CdCoGe2O6 in C2/c by r²SCAN+U => energy above the convex hull 4 meV atom⁻¹, mass per unit volume 5.75 g cm⁻³
Y6CrO12 in R-3 by r²SCAN => effective mass of holes in the a–b plane 3.2 m0, effective mass of holes in the c direction 5.7 m0
Ca3CdO4 in Pmmm, under biaxial strain of -0.5% in the (001) plane by r²SCAN+D3(BJ)-ATM => lowest optical phonon frequency at Γ (imaginary shown as negative) 112.9 cm^-1, average electronic part of the relative permittivity 3.923, long-wavelength refractive index n_∞ averaged over polarisation directions 1.981
CuTe2Br in P2_1/c by r²SCAN+rVV10 => conduction-band effective mass 0.77 m0
Mg8Ga2SnPb in I4/mmm by MS-PBEl => atomic volume 24.9 Å³/atom
CsK2Mg3H9 in R-3m by r²SCAN+SOC => valence-band spin splitting 0.00 meV, spin-splitting parameter α of the valence band 0.00 eV Å, spin splitting Δ_CB 0.00 meV, conduction-band spin-splitting coefficient α 0.00 eV Å
NaLi2Sb in Fm-3m by r²SCAN => number of electrons in occupied 5s states per Sb atom 1.7, antimony 5s band centre (filled states only, valence band top at zero) -8.61 eV, number of electrons in occupied 5p states per Sb atom 4.9, antimony 5p band centre (filled states only, valence band top at zero) -1.74 eV
platinum substitution for titanium at the Ti5Si3(0001)/Si(111) interface, areal density 1.95 × 10¹⁴ cm⁻² by r²SCAN (remark: another sort of site lies lower; a lone dopant may differ; an idealized interface; this method failed its lab check) => n-type Schottky barrier height 0.46 eV, SBH for holes 0.32 eV
V2CoIrNi2Si6 in Pc, (2+2) SL by MACE-MPA-0 (machine-learned potential) => enthalpy of formation -0.40 eV atom⁻¹
CaLa2Ir in R3m by r²SCAN => relative change in magnetic moment per unit volumetric strain, (dM/M)/(dV/V) -2.47
C19H11Cl2CuN3OS2 in P-1 by r²SCAN+rVV10 => number of electrons in occupied 3d states per Cu atom 9.3, copper 3d band centre (filled states only, valence band top at zero) -2.35 eV, number of electrons in occupied 2p states per C atom 2.6, carbon 2p band centre (filled states only, valence band top at zero) -5.25 eV, number of electrons in occupied 2p states per O atom 4.2, oxygen 2p band centre (filled states only, valence band top at zero) -5.76 eV
Pd3InAs3 in Cmc2_1 by r²SCAN+rVV10 => enthalpy of formation -0.37 eV atom⁻¹
TiVN in P4/nmm by GGA-PBEsol => atomic volume 10.8 Å³/atom
In3Ga3AsP5 in Pm by WC => theoretical bandgap 0.82 eV
PaCoGeH in P-6m2 by r²SCAN => ε_2 at 3 eV excluding the intraband (Drude) term 14, ε_2 at 5 eV excluding the intraband (Drude) term 11
In2GeS4 in Pnma by r²SCAN+SOC (remark: The undoped crystal's own electrons and holes change the coefficient by 10 μV/K or more up to 10¹⁸ per cm³ at 900 K, and the second set's often at heavier doping and lower temperature too. Those values hang on the gap, and on giving electrons and holes the same relaxation time. r2SCAN usually makes a gap too narrow. HSE06 gives these bands a gap of 1.30 eV) => thermoelectric power of the undoped crystal at 600 K with density-of-states scattering -752 μV/K, thermoelectric power of the undoped crystal at 900 K with density-of-states scattering -512 μV/K